| Compound | Space group | Functional | Remark | Result |
|---|---|---|---|---|
| F8Fe3Na2 | R-3m | r2SCAN+U | the magnetic order is undecided | total magnetic moment 12.00 μB per formula unit |
| Mn11Nb4V3 | P-3m1 | DFT (r2SCAN) | - | total spin moment per formula unit 18.39 μB |
| GeTiZr | I4/mmm | DFT-PBE | - | magnetic moment 0.25 μB/formula unit |
| CaK2O12V4 | P4/mmm | DFT (r2SCAN) | - | net magnetic moment 0.00 μB/formula unit |
| SiP2O7 | P63/m | DFT (r2SCAN) | - | total spin moment 0.00 μB per formula unit |
| Li4Ge7O16 | R-3m | DFT-PBEsol | - | net magnetic moment 0.00 μB per formula unit |
| As2PtU | P4/nmm | PBEsol+SOC | another spin order may be lower | magnetic moment 0.80 μB per formula unit |
| Sr2NiWO6 | I4/m | DFT-PBE | other calculations of this phase find no net moment | total spin moment 2.0 μB/formula unit |
| Fe12ZnInGe2 | I4/mmm | DFT-PBEsol | another spin order may be lower | total magnetization 27.54 μB per formula unit |
| BY6 | Pmma | DFT (r2SCAN) | the magnetic order is undecided | total magnetic moment 3.38 μB/formula unit |
| MnSe (manganese selenide) | Pmc21 | revPBE | - | total magnetic moment per formula unit 0.00 Bohr magnetons |
| LaIrBiO6 | P312 | r2SCAN+rVV10 | another spin order may be lower | total spin moment per formula unit 1.00 μB |
| V2Sn3SSe9 | P3m1 | r2SCAN+rVV10 | another spin order may be lower | total magnetic moment 2.08 μB/formula unit |
| Cr4Si3 | Cmcm | DFT (r2SCAN) | - | net moment per formula unit 0.00 μB |
| N8Sc6W | Fm-3m | DFT (LDA) | - | net moment 0.00 μB/formula unit |
| rock-salt lutetium monotelluride | Fm-3m | r2SCAN+rVV10 | - | magnetic moment per formula unit 0.00 μB |
| CFeNi3 | Pm-3m | DFT (r2SCAN) | - | net magnetic moment 4.56 μB/formula unit |
| C6N6Ni2Os | P-31m | DFT (r2SCAN) | - | total spin moment 0.00 μB per formula unit |
| CsCl-type iron rhodium | - | DFT-PBE | - | total magnetic moment 4.21 μB per formula unit |
| Fe2IrNi | P2/m | DFT-PBEsol | not the ground state | total magnetic moment 5.37 μB per formula unit |
| CsSbAsF7 | P21 | r2SCAN+D3 | - | magnetic moment 0.00 μB/formula unit |
| Am2BIN2 | P21/m | DFT (r2SCAN) | - | magnetic moment 0.00 μB/formula unit |
| Al2As4CdTi | I-4 | DFT (r2SCAN) | - | magnetic moment 0.00 μB per formula unit |
| HfNiRh2 | P4/mmm | DFT (r2SCAN) | - | magnetic moment 0.97 μB/formula unit |